Simulation summary

Task: estimate the r²SCAN result for Ce2Pd9Sb3 in Cmcm, #63.
Answer: energy above the convex hull 0.0 meV atom⁻¹, cohesive energy Ec 4.49 eV/atom, density of states at the Fermi level 0.52 per eV per atom, γ_bare 17.1 mJ/(mol K²), D_calc 10.13 g/cm3 and ΔEf with SOC -0.732 eV/atom

Q: What does r2SCAN, harmonic, at constant volume give for HfZr7O12S4 in P222_1, #17?
A: The harmonic heat capacity CV at 298 K (r2SCAN) is 470 J/(mol K).

Task: estimate the r²SCAN result for Sc2MgInN in P4/mmm, #123.
Answer: energy above the convex hull 65 meV atom⁻¹, cohesive energy Ec 4.45 eV/atom, density of states at the Fermi level 0.10 per eV per atom, γ_bare 1.15 mJ/(mol K²) and D_calc 4.69 g/cm3

Q: What does r²SCAN give for Mn2Co3IrGa2 in P-4m2, #115?
A: The energy above the convex hull is 12 meV atom⁻¹, the cohesive energy Ec is 4.48 eV/atom, the density of states at the Fermi level is 0.72 per eV per atom, the γ_bare is 13.52 mJ/(mol K²), the D_calc is 10.55 g/cm3 and the ΔEf with SOC is -0.301 eV/atom.

Q: What does r2SCAN+rVV10 give for YPSe2S2 in P-1?
A: The S_vib(50 K) is 24.0 J/(mol K), the S_vib(100 K) is 67.2 J/(mol K), the S_vib(200 K) is 137.4 J/(mol K), the S_vib(298 K) is 187.8 J/(mol K), the S_vib(600 K) is 285.6 J/(mol K) and the S_vib(1000 K) is 360.6 J/(mol K).

Task: estimate the r2SCAN+U result for bilayer nickelate La3Ni2O6.
Answer: S_vib(50 K) 18 J/(mol K), S_vib(100 K) 69 J/(mol K), S_vib(200 K) 179 J/(mol K), S_vib(298 K) 266 J/(mol K), S_vib(600 K) 441 J/(mol K) and S_vib(1000 K) 578 J/(mol K)

Task: estimate the r²SCAN result for SrIrB in Cmce.
Answer: energy above the convex hull 14 meV atom⁻¹, cohesive energy Ec 5.63 eV/atom, density of states at the Fermi level 0.27 per eV per atom, γ_bare 1.92 mJ/(mol K²), D_calc 8.16 g/cm3 and ΔEf with SOC -0.581 eV/atom

Q: What does r²SCAN give for Mn in Fm-3m, #225?
A: The orientation-averaged linear thermal expansion coefficient αL(300 K) is 8.830 10⁻⁶/K, the Grüneisen parameter at 300 K is 2.146, the constant-pressure heat capacity (Cp) at 300 K is 24.39 J/(mol K) and the 298.15 K entropy is 29.07 J/(mol K).
In experiments on Mn (I-43m), the heat capacity is 26.2 J/(mol K) (at STP). In experiments on Mn (bcc), the linear thermal expansion coefficient is 22 10⁻⁶/K (273 to 373 K). In experiments on Mn (cubic), the Grüneisen parameter is 2.5 (293 K). In experiments on Mn (α, I-43m), the standard entropy is 32 J/(mol K).

Q: What does r²SCAN give for Sc5HfAs6 in C2/m, #12?
A: The energy above the convex hull is 0.0 meV atom⁻¹, the cohesive energy Ec is 5.18 eV/atom, the density of states at the Fermi level is 0.18 per eV per atom, the γ_bare is 5.2 mJ/(mol K²), the D_calc is 5.81 g/cm3 and the ΔEf with SOC is -1.540 eV/atom.

Q: What does harmonic phonons in HSE06 (with PBEsol+U's Born charges) give for Sr4IrO6 in R-3c, #167 (element: Sr)?
A: The HSE06 ratio of the top to the bottom of the first phonon gap (1 if gapless) is 1.02, the HSE06 zero-point energy is 51.4 meV atom⁻¹, the vibrational entropy at 298 K (HSE06) is 271 J/(mol K), the HSE06 harmonic constant-volume heat capacity CV at 298 K is 231 J/(mol K), the HSE06 Sr-projected mean phonon frequency is 143 1/cm and the HSE06 mean force constant of Sr is 125 N/m.

Q: What does PBEsol+DMFT give for Rh4CoAl5 in P4/mmm, #123?
A: The linear specific heat coefficient γ is 7.76 mJ/(mol K²).

Q: What does r²SCAN give for SrRhAl4 in Pmma, #51?
A: The energy above the convex hull is 3 meV atom⁻¹, the cohesive energy Ec is 4.21 eV/atom, the density of states at the Fermi level is 0.27 per eV per atom, the γ_bare is 3.90 mJ/(mol K²) and the D_calc is 4.18 g/cm3.